First-principles data

hybrid DFT (HSE06) gives Br₆H₂Si (C2/c, #15) a calculated VBM–CBM gap of 5.29 eV.
HSE06+D3 gives rock-salt MgSe (Fm-3m, #225) a calculated VBM–CBM gap of 2.76 eV. Measurements on MgSe (zincblende, F-43m) find a band gap of 4.0 eV.
MVS predicts that MnTaV (Imma, #74) has a calculated VBM–CBM gap of 0.00 eV.
r²SCANh predicts that ordered Mg₀.₂₅Hg₀.₂₅Cd₀.₅Te (I-42m, #121) has a calculated VBM–CBM gap of 1.67 eV.